At the r²SCAN+rVV10 level, AlGaIn2Te4 in C2 shows an effective mass of electrons at an angle of 3° to the normal of the ab plane of 0.13 m_0, an electron effective mass along a direction 3° from [100] of 1.2 m_0 and an electron effective mass along b of 1.7 m_0. According to r²SCAN+rVV10, C8H10I2 in C2/c has an electron effective mass along b of 1.3 m_0, an electron mass 9° off the c-axis of 2.5 m_0 and an electron effective mass at 9° from the normal to the bc plane of 3.9 m_0.